compound  symmetry  functional  B_0 [GPa]  experimental value
Cs2MgSnSe4  I-42m  r2SCAN+rVV10  24  -
In3AsTe2  P-3m1  r2SCAN+rVV10  58  -
Mn2IrCo2PdAl2  Imma  SevenNet-l3i5 (machine-learned potential)  173  -
Ta6W5Al  Immm  PBEsol  245  -
Ta2Co3Ni3 intermetallic  Pmmm  r²SCAN  251  -
ScMgMo intermetallic  P4/nmm  r²SCAN  74  -
MgAsSe2Br  C2/m  PBEsol  29  -
Re2Si  Pbam  r²SCAN  316  -
Mn2CuAl intermetallic  P4/mmm  r²SCAN  98  -
cadmium mercury vanadium oxide (CdHgV2O6)  P1  rev-vdW-DF2  50  -
silver titanium selenide (AgTi3Se6)  R-3  r²SCAN  45  -
tetragonal BaWO4  -  PBE, under hydrostatic pressure  55  bulk modulus 57 GPa
ScCo3GeC  P6/mmm  r²SCAN  211  -
vanadium molybdenum carbide (V4MoC4)  I4/m  HSE06  262  -
bismuth aluminum sulfide (BiAlS2)  P2/c  r²SCAN  77  -
Y8CP3Te4  R-3m  r2SCAN+rVV10  82  -